Computed values

Crystal, Symmetry, Theory, Result
Pd2Ni2GeSi3, Pm, PBEsol, unit cell volume 108.6 Å³; number of formula units Z 1
Sc4RuCu2Zn, "R-3m, #166", r²SCAN, "unit-cell volume (hexagonal axes, 24 atoms) 411.8 Å³; volume per atom 17.16 Å³"
CoNi2Ge2, "Pmn2_1, #31", r²SCAN, volume of the unit cell 250.8 Å³; number of atoms in the cell 20
HfMo3O8, "Immm, #71", PBE, unit cell volume (24 atoms) 285.6 Å³